First-principles data

Q: What does DFT (r2SCAN) give for orthorhombic thorium ruthenium boride (ThRu2B2) (space group Fddd, orthorhombic)?
A: The net magnetic moment is 0.00 μB per formula unit.

Q: What does DFT (r2SCAN) give for triclinic uranium nitride (U3N5) (space group P-1, triclinic) (remark: the magnetic order is undecided)?
A: The magnetic moment is 3.00 μB/formula unit.

Task: estimate the DFT (r2SCAN) result for tetragonal manganese silver zinc nitride (Mn6AgZnN2) (space group P4/mmm, tetragonal) (remark: another spin order may be lower).
Answer: magnetic moment 20.09 μB per formula unit

Q: What does r²SCAN+rVV10 give for NiAs-type NiBi (space group P63/mmc)?
A: The magnetic moment per formula unit is 0.00 μB.

Q: What does r²SCAN+D4 give for rhombohedral praseodymium iridium chloride (PrIrCl) (space group R-3m, rhombohedral) (remark: 4f moments left out)?
A: The magnetic moment per formula unit is 0.00 μB.

Task: estimate the DFT (LDA) result for tetragonal intermetallic MnPtAg (space group I4mm, tetragonal) (remark: another spin order may be lower).
Answer: net magnetisation 3.83 μB per formula unit

Q: What does DFT (r2SCAN) give for CuPt-ordered InGaP2 (space group R3m)?
A: The net magnetisation per formula unit is 0.00 Bohr magnetons.

Task: estimate the DFT-PBE result for trigonal intermetallic Ru4Co (space group P-3m1, trigonal) (remark: another spin order may be lower).
Answer: net magnetisation per formula unit 1.44 Bohr magnetons

Task: estimate the PBEsol+SOC result for hexagonal erbium copper germanide (ErCuGe) (space group P63mc, hexagonal) (remark: other calculations of this phase find no net moment).
Answer: total spin moment 2.53 μB per formula unit

Task: estimate the r²SCAN+rVV10 result for NaMg2InTe4 (space group Pc).
Answer: net magnetisation per formula unit 0.00 Bohr magnetons

Q: What does vdW-DF3-opt2 give for beta-InSe (space group P63/mmc, hexagonal)?
A: The net magnetisation is 0.00 μB per formula unit.

Task: estimate the DFT (r2SCAN) result for hexagonal lithium rhenium nitride (LiReN2) (space group P63/mmc, hexagonal).
Answer: total magnetic moment 0.00 μB per formula unit

Q: What does PBEsol+U give for tetragonal AuGdOSe (space group P4/nmm, tetragonal) (remark: another spin order may be lower)?
A: The net magnetic moment is 7.0 μB per formula unit.

Task: estimate the DFT-PBE result for monoclinic intermetallic LaFe2GaSn2 (space group P21/m, monoclinic).
Answer: net moment per formula unit 0.00 μB

Q: What does DFT (r2SCAN) give for orthorhombic plutonium rhenium boride (PuReB2) (space group Pnma, orthorhombic)?
A: The total magnetic moment is 0.00 μB per formula unit.

Task: estimate the r²SCAN+rVV10 result for K2MgH4 (space group I4/mmm).
Answer: magnetic moment 0.00 μB/formula unit

Q: What does r²SCAN+rVV10 give for triclinic CuSb5S8 (space group P-1, triclinic)?
A: The net moment is 0.00 μB/formula unit.

Q: What does DFT (r2SCAN) give for tetragonal sodium lanthanum titanium oxide (Na2La2Ti3O10) (space group I4/mmm, tetragonal)?
A: The total spin moment is 0.00 μB/formula unit.

Q: What does r²SCAN+D4 give for triclinic TaXeF7 (space group P1, triclinic)?
A: The total spin moment is 0.00 μB per formula unit.

Task: estimate the r²SCAN+rVV10 result for Rb2GeTeO6 (space group R3).
Answer: total spin moment 0.00 μB per formula unit

Task: estimate the r²SCAN+rVV10 result for orthorhombic Ag2GeTe2S (space group Cmc21, orthorhombic).
Answer: magnetic moment per formula unit 0.00 μB

Q: What does DFT-PBEsol give for tetragonal intermetallic YScPdCu (space group P4/nmm, tetragonal)?
A: The magnetic moment is 0.00 μB per formula unit.

Task: estimate the DFT (r2SCAN) result for CuS2 (space group Pnnm).
Answer: total spin moment per formula unit 0.00 μB

Task: estimate the DFT (r2SCAN) result for Sc2Mn4Ni3C3 (space group C2/c).
Answer: magnetic moment per formula unit 0.00 μB

Task: estimate the hybrid DFT (HSE06) result for orthorhombic barium yttrium indium antimonide (Ba3YInSb4) (space group Pnma, orthorhombic).
Answer: magnetic moment 0.00 μB per formula unit

Task: estimate the DFT (LDA) result for tetragonal lanthanum iron titanium oxide (La2FeTiO6) (space group P4/mmm, tetragonal) (remark: doubtful; another spin order may be lower).
Answer: total magnetic moment 3.02 μB per formula unit

Q: What does DFT (LDA) give for CrFe3Se4 (space group P-43m) (remark: doubtful; another spin order may be lower)?
A: The magnetic moment is 7.66 μB/formula unit.

Task: estimate the DFT (r2SCAN) result for tetragonal intermetallic Ni3Li (space group I4/mmm, tetragonal) (remark: another spin order may be lower).
Answer: net magnetic moment 1.52 μB/formula unit

Task: estimate the hybrid DFT (HSE06) result for triclinic intermetallic Co5RhNi5 (space group P1, triclinic) (remark: doubtful; another spin order may be lower).
Answer: total spin moment 14.69 μB/formula unit

Task: estimate the DFT (r2SCAN) result for TiFeNi14 (space group P4/mmm).
Answer: magnetic moment per formula unit 11.24 μB

Task: estimate the r²SCAN+rVV10 result for triclinic K3SbS2F4 (space group P1, triclinic).
Answer: total magnetic moment per formula unit 0.00 μB

Task: estimate the rev-vdW-DF2 result for hexagonal lead niobium sulfide (PbNbS2) (space group P63/mmc, hexagonal).
Answer: total magnetic moment 0.00 μB per formula unit